When Hf4RhIn (P4/mmm, #123) is calculated with GGA-PBEsol, the softest optical mode frequency at q = 0 (negative if unstable) is 57.86 cm-1, the phonon-limited basal-plane resistivity at 300 K is 30.07 μΩ·cm, the c-axis resistivity due to electron-phonon scattering at 300 K is 106.5 μΩ·cm, the λ is 0.464 and the average distance an electron travels between collisions at 300 K is 4.464 nm.